Calculated properties

MACE-MPA-0 (machine-learned potential) run on Hf3Ta2TiN6 (P3m1) finished: isotropic shear modulus μ (Hill approximation) = 162.1 GPa, polycrystalline Young's modulus (Hill) = 411.5 GPa, elastic stiffness constant C11 = 556.2 GPa, elastic stiffness constant C12 = 201.6 GPa, elastic stiffness constant C13 = 164.7 GPa, elastic stiffness constant C33 = 504.5 GPa
PBEsol run on MgZn2S3 (P-4m2) finished: enthalpy of formation = -1.02 eV atom⁻¹
r²SCAN run on glassy La40O60, niobium substitutional on lanthanum, site-averaged value, EF = Ev, elemental references Nb (bcc) and La (dhcp, ABAC stacking) (remark: the same calculation in HSE06 failed its lab check; a learned potential made the glass) finished: formation energy of the +2 charge state = -3.13 eV, formation energy of the +1 charge state = -0.06 eV, formation energy of the 0 charge state = 3.02 eV, formation energy of the -1 charge state = 6.44 eV
r²SCAN run on Mg2In (P-62m) finished: vibrational free energy F_vib at T = 50 K = 27 meV/atom, vibrational free energy F_vib at T = 100 K = 22 meV/atom, vibrational free energy F_vib at T = 200 K = 0.0 meV/atom, vibrational free energy F_vib at T = 298 K = -34 meV/atom, vibrational free energy F_vib at T = 600 K = -179 meV/atom, vibrational free energy F_vib at T = 1000 K = -431 meV/atom
r²SCAN run on CuAuSe4 (P21/m, no. 11) finished: G-modulus = 23.7 GPa, elastic modulus = 59.2 GPa, lateral contraction ratio ν = 0.25, density ρ = 7.06 g/cm^3, bulk modulus = 32.4 GPa, Ranganathan–Ostoja-Starzewski anisotropy index = 2.2
r2SCAN + spin-orbit coupling run on Sr5CaTe6 (C2/m, no. 12), p-type conduction finished: Seebeck coefficient S at T = 600 K and doping concentration 1e+18 cm⁻³ = 555 μV K⁻¹, Seebeck coefficient S at T = 600 K and doping concentration 1e+19 cm⁻³ = 358 μV K⁻¹, Seebeck coefficient S at T = 600 K and doping concentration 1e+20 cm⁻³ = 175 μV K⁻¹, Seebeck coefficient S at T = 600 K and doping concentration 1e+21 cm⁻³ = 56 μV K⁻¹
r²SCAN run on RhPdSn4 (P4/mmm, no. 123) finished: Sn 5p electron count per atom (filled states) = 2.5, band center ε_5p − EF of occupied Sn states = -3.65 eV
r2SCAN with HSE06 band edges run on zinc-blende Ge0.5Si0.5 (F-43m, no. 216), lanthanum substitutional on germanium finished: number of unpaired electrons per defect of charge +1 = 0.00, number of unpaired electrons per defect of charge 0 = 1, number of unpaired electrons per defect of charge -1 = 0.00